When cubic In₇AlP₈ [F4̄3m] is calculated with r2SCAN, the unit cell volume (64 atoms) is 1603 Å³ and the volume per atom is 25.04 Å³.
We ran r2SCAN+rVV10 on hexagonal Sr₅Bi₃N [P6₃/mcm] and found that its unit cell volume (18 atoms) is 576.4 Å³.
When cubic EuSn₃ [Pm3̄m] is calculated with PBEsol (remark: not the ground state), the unit cell volume is 102.7 Å³ and the number of atoms in the cell is 4.
We ran r2SCAN on trigonal Mg₃Pt₈Te₁₁ [P3̄] and found that its unit cell volume (44 atoms) is 1230 Å³.